[r²SCAN] Gd3AlCrS7 (P1): u_rms(Cr) along a at 298 K = 0.092 angstrom, rms displacement of Cr along the b axis at 298 K = 0.091 angstrom, square root of the c-axis mean-square displacement (MSD) of Cr at 298 K = 0.093 angstrom, u_rms(S) along a at 298 K = 0.094 angstrom, rms displacement of S along the b axis at 298 K = 0.091 angstrom, square root of the c-axis mean-square displacement (MSD) of S at 298 K = 0.091 angstrom
[r²SCAN] Nb4Cu3 (P6/mmm): formation enthalpy = 0.01 eV/atom
[r²SCAN] Cu3Sn (P63/mmc), dilute Zn solute: enthalpy of solution of Zn substituting for Cu = 0.11 eV, ΔH_sol(Zn on Cu site) at saturation = 0.42 eV, Zn_Cu defect relaxation volume ΔV_rel = 3.2 Å³, Zn–vacancy binding energy for Zn on the Cu site = 0.40 eV
[r²SCAN] Mg6Ir11B5 (Pmm2): iridium 5d density of states at the Fermi energy per eV per iridium atom = 0.31, boron 2p density of states at the Fermi energy per eV per boron atom = 0.12
[r²SCAN] AgSbSe2F6 (C2/c): E_above_hull = 0.0 meV/atom, cohesive energy Ec = 3.37 eV/atom, volumetric mass density = 4.57 g/cm^3, E_form (SOC) = -1.791 eV/atom
[r²SCAN] CsKCd2SPo2 (Cm), +3.6% biaxial strain in the (001) plane (remark: without LO-TO splitting): maximum zone-center phonon frequency (no LO-TO splitting) = 291 1/cm
[r²SCAN] Ga2AlB3 (P-1): volumetric mass density = 4.62 g/cm^3, formation energy ΔEcp relative to the most competing phases = 104 meV/atom, cohesive energy Ec = 4.57 eV/atom, total DOS at the Fermi energy = 0.16 per eV per atom
[r²SCAN] ZrCo4Sn6 (I-42m): site-resolved magnetic moment (Zr) = 0.05 Bohr magnetons, site-resolved magnetic moment (Co) = 0.29 Bohr magnetons
[r²SCAN] SnZrO3 (Amm2): average electron effective mass = 0.37 m₀
[HSE06] MnIn (P6/mmm), +2% uniaxial strain along [11-20]: calculated energy band gap = 0.00 eV
[r²SCAN] MgHfPd6 (P4/mmm): C11 = 206 GPa, C12 = 141 GPa, C13 = 140 GPa, C33 = 200 GPa, C44 = 91.3 GPa, C66 = 91.1 GPa
[r2SCAN+rVV10] a-Al0.94Mg0.06O0.588N0.588 (remark: a learned potential made the glass): cv (harmonic, 100 K) = 0.201 J/(g K), cv (harmonic, 150 K) = 0.375 J/(g K), cv (harmonic, 200 K) = 0.534 J/(g K), cv (harmonic, 250 K) = 0.667 J/(g K), cv (harmonic, 300 K) = 0.774 J/(g K), cv (harmonic, 400 K) = 0.921 J/(g K)
[r²SCAN] Be32Se31I (P-43m): volumetric mass density = 4.27 g/cm^3, formation energy ΔEcp relative to the most competing phases = 42 meV/atom, cohesive energy Ec = 4.03 eV/atom, total DOS at the Fermi energy = 0.07 per eV per atom
[r²SCAN] FePd5 (R32): d(log moment)/d(log volume) = 0.09, bulk modulus = 185 GPa
[r²SCAN] Sr2YBiO6 (R-3): average volume of strontium atoms by Bader partitioning = 17.3 Å³, average volume of yttrium atoms by Bader partitioning = 12.1 Å³, average volume of bismuth atoms by Bader partitioning = 12.1 Å³, average volume of oxygen atoms by Bader partitioning = 15.1 Å³
[r²SCAN] ZrCoP (Pnma), (100) surface, ending in P over Co: displacement of surface phosphorus atoms away from the middle of the slab = -0.16 angstrom